First-principles data

Task: estimate the r²SCAN result for Ag3Se2 (C2/m).
Answer: wavelength of the dip in R(λ) 740 nm and reflectance R(λ_dip) 25 %

Task: estimate the r²SCAN result for BiMg5 (Cmmm).
Answer: wavelength of the dip in R(λ) 670 nm and reflectance R(λ_dip) 72 %

Task: estimate the r²SCAN result for AgPt2Sr4 (R-3m).
Answer: wavelength of the dip in R(λ) 450 nm and reflectance R(λ_dip) 36 %

Task: estimate the r²SCAN result for Sc3Mg3Rh2 (P-62m).
Answer: wavelength of the dip in R(λ) 400 nm and reflectance R(λ_dip) 43 %

Q: What does r²SCAN give for Sc3BSb (Pm-3m)?
A: The wavelength of the dip in R(λ) is 480 nm and the reflectance R(λ_dip) is 39 %.

Task: estimate the r²SCAN result for La4RuPt2 (Pbam).
Answer: wavelength of the dip in R(λ) 440 nm and reflectance R(λ_dip) 41 %

Q: What does r²SCAN give for Ga2Lu (Imma)?
A: The wavelength of the dip in R(λ) is 620 nm and the reflectance R(λ_dip) is 49 %.

Q: What does r²SCAN give for AlGaY4O (Cmcm)?
A: The wavelength of the dip in R(λ) is 510 nm and the reflectance R(λ_dip) is 43 %.

Q: What does r²SCAN give for Ti2MoB2 (P4/mbm)?
A: The wavelength of the dip in R(λ) is 580 nm and the reflectance R(λ_dip) is 47 %.

Task: estimate the r²SCAN result for ScNiPt4Ga2 (P4/mmm).
Answer: wavelength of the dip in R(λ) 440 nm and reflectance R(λ_dip) 49 %

Task: estimate the r²SCAN result for Al3Sr3Si2 (Cmcm).
Answer: wavelength of the dip in R(λ) 740 nm and reflectance R(λ_dip) 42 %

Task: estimate the r²SCAN result for Pd3Sc2 (Cmcm).
Answer: wavelength of the dip in R(λ) 440 nm and reflectance R(λ_dip) 33 %

Task: estimate the r²SCAN result for Ni6ZrSc5 (Cmmm).
Answer: wavelength of the dip in R(λ) 560 nm and reflectance R(λ_dip) 35 %

Task: estimate the r²SCAN result for MgCuBaSe3 (Cmcm).
Answer: wavelength of the dip in R(λ) 650 nm and reflectance R(λ_dip) 8 %

Task: estimate the r²SCAN+U result for SrBiMn2O6 (I4mm).
Answer: wavelength of the dip in R(λ) 520 nm and reflectance R(λ_dip) 9 %

Task: estimate the r²SCAN result for SmPtSn (P-62m).
Answer: wavelength of the dip in R(λ) 480 nm and reflectance R(λ_dip) 42 %

Task: estimate the r²SCAN result for Ta5Sr2O9 (P4/mmm).
Answer: wavelength of the dip in R(λ) 550 nm and reflectance R(λ_dip) 25 %

Task: estimate the r²SCAN result for InZn5 (P4/mmm).
Answer: wavelength of the dip in R(λ) 600 nm and reflectance R(λ_dip) 80 %

Task: estimate the r²SCAN result for Ga3Zn5Y2 (Ibam).
Answer: wavelength of the dip in R(λ) 580 nm and reflectance R(λ_dip) 51 %

Task: estimate the r²SCAN result for Sn3PdSr3Ge2 (P-62m).
Answer: wavelength of the dip in R(λ) 410 nm and reflectance R(λ_dip) 48 %

Q: What does r²SCAN give for WTi2Si6 (C222)?
A: The wavelength of the dip in R(λ) is 630 nm and the reflectance R(λ_dip) is 43 %.

Task: estimate the r²SCAN result for Al4Ga2PdCa (P4/mmm).
Answer: wavelength of the dip in R(λ) 570 nm and reflectance R(λ_dip) 46 %

Task: estimate the r²SCAN result for Ir3RhHf4 (I4/mmm).
Answer: wavelength of the dip in R(λ) 460 nm and reflectance R(λ_dip) 34 %

Task: estimate the r²SCAN result for SnZrSc2B (P4/mmm).
Answer: wavelength of the dip in R(λ) 400 nm and reflectance R(λ_dip) 47 %

Task: estimate the r²SCAN result for SnCoGe (F-43m).
Answer: wavelength of the dip in R(λ) 410 nm and reflectance R(λ_dip) 34 %

Q: What does r²SCAN give for MgTaPt6 (P4/mmm)?
A: The wavelength of the dip in R(λ) is 600 nm and the reflectance R(λ_dip) is 54 %.

Task: estimate the r²SCAN+rVV10 result for ZrTe2 (R-3m).
Answer: wavelength of the dip in R(λ) 480 nm and reflectance R(λ_dip) 20 %

Task: estimate the r²SCAN result for Sn2Ru2La3 (Immm).
Answer: wavelength of the dip in R(λ) 500 nm and reflectance R(λ_dip) 44 %

Q: What does r²SCAN give for TiPtAl (P-62c)?
A: The wavelength of the dip in R(λ) is 530 nm and the reflectance R(λ_dip) is 54 %.

Task: estimate the r²SCAN result for Zn3Cu2La (P6/mmm).
Answer: wavelength of the dip in R(λ) 550 nm and reflectance R(λ_dip) 52 %

Task: estimate the r²SCAN result for ZnAu6AgSr2 (C2/m).
Answer: wavelength of the dip in R(λ) 740 nm and reflectance R(λ_dip) 58 %

Q: What does r²SCAN give for CoTi2Zr (Pnma)?
A: The wavelength of the dip in R(λ) is 700 nm and the reflectance R(λ_dip) is 55 %.